According to r2SCAN, Ac2MgO4 (space group I4/mmm) has an ε_s of 35.3.
According to r2SCAN with HSE06 band edges, a C_O center in Al17O21N3 (space group P1) (site 1a at 0.15 0.9 0.17, in the growth that favours it most) (remark: further charges may be stable) has a formation energy (charge +1, Fermi level at VBM) of 2.68 eV, a formation energy (charge 0, Fermi level at VBM) of 4.58 eV, a formation energy (charge -1, Fermi level at VBM) of 6.61 eV and a formation energy (charge -2, Fermi level at VBM) of 10.28 eV.
At the r2SCAN level, CsSr2OsO5 (space group Immm) shows an electron effective mass m* of 2.10 m_0.
At the PBEsol with spin–orbit coupling level, Y2Ir2Cu (space group Immm) shows an electron-phonon interaction constant λ_el-ph of 0.52, a relative contribution of the three lowest phonon branches to λ of 38 %, a T_c of 1.1 K, a superconducting Tc from anisotropic theory of 1.4 K, a McMillan T_c of 1.2 K and a critical temperature T_c estimated with the Allen–Dynes equation of 1.2 K.
According to PBEsol, cesium tetrafluoromanganate(II) (space group Fmmm) has a magnetization M of 0.00 Bohr magnetons per atom.
According to HSE06, NiAl2 (space group Immm) has a DOS near E_F (about ±0.2 eV) of 0.205 states/eV per atom and a mean Fermi velocity ⟨v_F⟩ of 9.720 10⁵ m/s.
According to PBEsol, Ni2Al5 (space group C2/c) has a min. internuclear distance of 2.348 Å.
At the r2SCAN level, BaAgIn2 (space group R3m) shows an electric field gradient V_zz at Ba of -4.80 ×10²¹ V/m², an electric field gradient asymmetry η at the barium nucleus of 0.00, a magnitude of e²qQ/h at the Ba site of 27.4 MHz, a highest zero-field quadrupole resonance frequency of the Ba nuclei of 13.7 MHz, an electric field gradient V_zz at Ag of 9.59 ×10²¹ V/m² and an electric field gradient asymmetry η at the silver nucleus of 0.00.
At the r2SCAN level, NiAs-type MnSb (space group P63/mmc) shows a Mn 3d projected DOS at the Fermi level (states/eV per Mn atom) of 0.41, a Sb 5s projected DOS at the Fermi level (states/eV per Sb atom) of 0.025 and a Sb 5p projected DOS at the Fermi level (states/eV per Sb atom) of 0.30.
According to r2SCAN+D4, silicon disulfide (space group P2_1/c) has an E_form of -0.76 eV atom⁻¹. Experimentally, SiS2 (Ibam) has a formation enthalpy of -250.6 kJ/mol, or -0.8658 eV/atom (298 K).
According to r2SCAN with spin–orbit coupling, mobile holes (h⁺) in marcasite-type iron diselenide (space group Pnnm) (remark: The undoped crystal's own electrons and holes change the coefficient by 10 μV/K or more up to 10¹⁸ per cm³ at 600 K and up to 10¹⁹ at 900 K, and the second set's often at heavier doping and lower temperature too. Those values hang on the gap, and on giving electrons and holes the same relaxation time. r2SCAN usually makes a gap too narrow) has a peak relaxation-time-normalized power factor at 300 K of 11 ×10¹⁰ W/(m K² s), a peak relaxation-time-normalized power factor at 600 K of 37 ×10¹⁰ W/(m K² s) and a peak relaxation-time-normalized power factor at 900 K of 58 ×10¹⁰ W/(m K² s).
According to MACE-MPA-0 (machine-learned potential), RuRhZnSn (space group F-43m) (remark: without LO-TO splitting) has a highest Γ-point phonon frequency of 186 cm^-1.
According to r2SCAN, Y3Zn9Al2 (space group Immm) has an elastic constant C11 of 173 GPa, an elastic constant C12 of 66.7 GPa, an elastic constant C13 of 30.6 GPa, an elastic constant C22 of 105 GPa, an elastic constant C23 of 65.7 GPa and an elastic constant C33 of 162 GPa.
According to r2SCAN+rVV10, aluminum monoselenide (space group C2/m) (at 300 K) has a Λ_median of heat-carrying phonons of 43 nm, a κ-weighted median phonon speed of 2.0 km s⁻¹ and a median τ_ph (heat carriers) of 18 ps.
According to r2SCAN+rVV10, C19H15OP (space group P-1) has a mean Bader charge on carbon atoms of -0.08 e, a mean Bader charge on hydrogen atoms of 0.06 e, a mean Bader charge on phosphorus atoms of 1.72 e and a mean Bader charge on oxygen atoms of -1.18 e.
At the PET-MAD-S 1.6+D3(BJ) (machine-learned potential) level, YClBr2 (space group C2/m) (+1.5% biaxial strain in the (001) plane) shows an E_strain of 1.670 meV/atom and a half-trace of the in-plane stress tensor (compression negative) of 0.515 GPa.
According to r2SCAN with HSE06 band edges, a Ta_i center in Si2(CN2)N2 (space group Aea2) (remark: further charges may be stable) has an unpaired electron count at charge -3 of 0.00.
At the r2SCAN+rVV10 with HSE06 band edges level, BaTiO3(11-20) [R3m] on top of SrZrO3(110) [Pm-3m] shows a valence band discontinuity ΔE_v (positive if higher in BaTiO3) of -0.04 eV and a conduction band discontinuity ΔE_c (positive if higher in BaTiO3) of -1.22 eV.
At the r2SCAN+rVV10 level, ordered Cs0.5K0.5BeCl3 (space group C2/c) shows an effective mass of holes in a direction inclined at 2° to [101] of 2.1 m_0, a hole effective mass along the b axis of 2.6 m_0 and an effective mass of holes in a direction inclined at 14° to [10−1] of 23 m_0.
At the r2SCAN+D3(BJ) level, W2MoReSe8 (space group Imm2) shows a maximum first-shell bond length around selenium of 2.580 Å.
According to r2SCAN+rVV10, a LaGa2(10-12) [P6/mmm]/BaTiO3(100) [P4mm] stack has a shortest interatomic distance across the interface of 2.34 Å and an interface dipole potential of -1.65 eV.
At the PBEsol level, Rh2Cu3 (space group I4/mmm) (at 8 GPa) shows a DOS near E_F (about ±0.2 eV) of 1.284 states/eV per atom, a spin polarization near the Fermi level of -8.40 % and a largest on-site spin moment of 0.220 Bohr magnetons.
According to HSE06, Tb2ErIn3Te6 (space group C2/m) (remark: 4f levels left out) has a calculated bandgap energy of 0.17 eV.
According to PET-OMat-S (machine-learned potential), TaCu2Ga3 (space group P4/mmm) has an E_form of -0.03 eV atom⁻¹.